DFT results

compound  symmetry  theory  result
V2Co3Si  P63/mmc  r2SCAN + SOC  V orbital moment for magnetization along the c axis -0.012 Bohr magnetons; m_orb(V) for M ∥ a -0.010 Bohr magnetons; m_orb(Co) for M ∥ a 0.033 Bohr magnetons
strontium silver indium fluoride SrAg2InF8  P-1, No. 2  r2SCAN + SOC  orbital moment of Ag with magnetisation in the [0.07 1 0.99] direction 0.019 Bohr magnetons; orbital moment of Ag with magnetisation in the [−0.45 1 −0.52] direction 0.102 Bohr magnetons
MgMnWO6  P42nm  r2SCAN + SOC  m_orb(Mn) for M ∥ a -0.024 Bohr magnetons
cesium copper technetium chloride CsCu2TcCl8  C2/m, No. 12  r2SCAN + SOC  orbital moment of Cu with magnetisation in the [0.45 0 1] direction 0.005 Bohr magnetons; orbital moment of Tc with magnetisation in the [0.45 0 1] direction -0.027 Bohr magnetons; Cu orbital moment for magnetization along [3 0 −1] 0.058 Bohr magnetons; Tc orbital moment for magnetization along [3 0 −1] -0.026 Bohr magnetons
Cu(NO3)2  P-1, No. 2  r2SCAN + SOC  orbital moment of Cu with magnetisation in the [−0.51 1 0.85] direction 0.028 Bohr magnetons; orbital moment of Cu with magnetisation in the [1 0.30 0.65] direction 0.032 Bohr magnetons
palladium chromium tin oxide PdCrSnO6  P42nm, No. 102  r2SCAN + SOC  Cr orbital moment for magnetization along the c axis -0.032 Bohr magnetons; m_orb(Cr) for M ∥ a -0.029 Bohr magnetons
yttrium chromium silver carbide Y2CrAgC  P4/mmm, No. 123  r2SCAN + SOC  m_orb(Cr) for M ∥ a -0.024 Bohr magnetons
gold chromium sulfide AuCrS2  R-3m, No. 166  r2SCAN + SOC  m_orb(Cr) for M ∥ a -0.022 Bohr magnetons
Mg-Fe-Sn compound Mg14FeSn  P-6m2, No. 187  r2SCAN + SOC  Fe orbital moment for magnetization along the c axis 0.110 Bohr magnetons; m_orb(Fe) for M ∥ a 0.071 Bohr magnetons
sodium calcium vanadium fluoride NaCa2VF8  Cmmm, No. 65  r2SCAN + SOC  V orbital moment for magnetization along the c axis -0.047 Bohr magnetons
Mn2NiPd9  P4/mmm  r2SCAN + SOC  Mn orbital moment for magnetization along the c axis 0.005 Bohr magnetons; Ni orbital moment for magnetization along the c axis 0.100 Bohr magnetons; m_orb(Mn) for M ∥ a 0.006 Bohr magnetons; m_orb(Ni) for M ∥ a 0.113 Bohr magnetons
strontium copper zirconium oxide SrCu3Zr4O12  Im-3, No. 204  r2SCAN + SOC  m_orb(Cu) for M ∥ a 0.044 Bohr magnetons
Sc-Co-Pd compound Sc2CoPd  P4/mmm, No. 123  r2SCAN + SOC  Sc orbital moment for magnetization along the c axis -0.004 Bohr magnetons; Co orbital moment for magnetization along the c axis 0.042 Bohr magnetons; Pd orbital moment for magnetization along the c axis 0.001 Bohr magnetons; m_orb(Co) for M ∥ a 0.045 Bohr magnetons; m_orb(Pd) for M ∥ a 0.007 Bohr magnetons
Mn-Ni compound MnNi7  Fm-3m, No. 225  r2SCAN + SOC  m_orb(Mn) for M ∥ a 0.009 Bohr magnetons
Fe-Ni-Ga-Al compound FeNiGaAl  F-43m, No. 216  r2SCAN + SOC  Ni orbital moment for magnetization along the c axis 0.000 Bohr magnetons; m_orb(Ni) for M ∥ a 0.004 Bohr magnetons
MgIn2CrF6  I4/mmm  r2SCAN + SOC  m_orb(Cr) for M ∥ a -0.030 Bohr magnetons
Co-Zn compound Co2Zn  I4/mmm, No. 139  r2SCAN + SOC  Co orbital moment for magnetization along the c axis 0.065 Bohr magnetons; m_orb(Co) for M ∥ a 0.076 Bohr magnetons
magnesium manganese niobium nitride Mg2MnNbN4  P2/m, No. 10  r2SCAN + SOC  orbital moment μ_L of Nb for b-axis magnetisation -0.002 Bohr magnetons
Zr-Co-Zn compound ZrCoZn11  C2/m, No. 12  r2SCAN + SOC  orbital moment μ_L of Co for b-axis magnetisation 0.088 Bohr magnetons
V2CrRh  P4/mmm  r2SCAN + SOC  V orbital moment for magnetization along the c axis -0.006 Bohr magnetons; Rh orbital moment for magnetization along the c axis -0.012 Bohr magnetons; m_orb(V) for M ∥ a -0.007 Bohr magnetons; m_orb(Cr) for M ∥ a -0.004 Bohr magnetons; m_orb(Rh) for M ∥ a -0.010 Bohr magnetons
iron manganese germanide Fe2MnGe  F-43m, No. 216  r2SCAN + SOC  m_orb(Mn) for M ∥ a 0.013 Bohr magnetons
rubidium lead chromium chloride RbPbCrCl6  P312, No. 149  r2SCAN + SOC  Cr orbital moment for magnetization along [210] -0.022 Bohr magnetons
thallium manganese vanadium selenide Tl2Mn2VSe4  C2/m, No. 12  r2SCAN + SOC  orbital moment of V with magnetisation in the [0.09 0 1] direction -0.026 Bohr magnetons; orbital moment μ_L of V for b-axis magnetisation -0.027 Bohr magnetons
CrIrPt2  P4/mmm  r2SCAN + SOC  Cr orbital moment for magnetization along the c axis 0.123 Bohr magnetons; Pt orbital moment for magnetization along the c axis 0.047 Bohr magnetons; m_orb(Cr) for M ∥ a 0.087 Bohr magnetons; m_orb(Pt) for M ∥ a 0.049 Bohr magnetons
Hf-V-Al compound HfVAl  Imma, No. 74  r2SCAN + SOC  orbital moment μ_L of V for b-axis magnetisation -0.063 Bohr magnetons
Sc-Hf-Fe compound Sc2HfFe9  R-3m, No. 166  r2SCAN + SOC  Sc orbital moment for magnetization along the c axis -0.002 Bohr magnetons; m_orb(Sc) for M ∥ a -0.004 Bohr magnetons
ScFe2RuC  P4/mmm  r2SCAN + SOC  m_orb(Fe) for M ∥ a 0.053 Bohr magnetons
Zr2Co3Sn  P63/mmc  r2SCAN + SOC  Co orbital moment for magnetization along the c axis 0.071 Bohr magnetons; m_orb(Co) for M ∥ a 0.084 Bohr magnetons
NiPS  P213, No. 198  r2SCAN + SOC  m_orb(Ni) for M ∥ a 0.020 Bohr magnetons
V-Cr-Rh compound VCrRh  P4/nmm, No. 129  r2SCAN + SOC  V orbital moment for magnetization along the c axis -0.002 Bohr magnetons; m_orb(Rh) for M ∥ a -0.009 Bohr magnetons
La2CoAuN  P4/mmm  r2SCAN + SOC  m_orb(Co) for M ∥ a 0.087 Bohr magnetons
scandium iron boride ScFe2B2  I4/mmm, No. 139  r2SCAN + SOC  Sc orbital moment for magnetization along the c axis 0.002 Bohr magnetons; Fe orbital moment for magnetization along the c axis 0.033 Bohr magnetons